With r2SCAN, we obtain for Y3ZrTiSn3 in P-6c2 a volume of the unit cell of 404.8 Å³ and a number of formula units Z of 2.

Calculations on Ni$_3$CuRhTa in R3m with PET-OMat-S (machine-learned potential) yield a unit cell volume (hexagonal axes) of 222.5 Å³ and a number of atoms in the cell of 18.

Calculations on Zr$_3$HfS$_8$ in Pmm2 with PBE yield a unit cell volume of 249.1 Å³, a number of formula units Z of 1 and a volume per atom of 20.76 Å³.

Calculations on Al2GeTe2 in P-3m1 with r2SCAN+rVV10 yield a unit cell volume (10 atoms) of 294.0 Å³.

Calculations on Fe$_2$NF in R$\bar{3}$m with PBEsol yield a volume of the conventional unit cell (hexagonal axes, Z = 3) of 123.3 Å³ and a volume per atom of 10.27 Å³.

Calculations on In$_2$NbZr$_3$C$_2$ in P3m1 with HSE12 yield a unit cell volume of 139.5 Å³, a number of atoms in the cell of 8 and a volume per atom of 17.44 Å³.

With r2SCAN+U, we obtain for Ti$_3$Na$_2$Cl$_8$ in R$\bar{3}$m a cell volume V (hexagonal axes, 39 atoms) of 956.3 Å³.

Calculations on Cd$_2$MgSSe$_2$ in Imm2 with vdW-DF2 yield a volume of the conventional unit cell (Z = 2) of 347.0 Å³.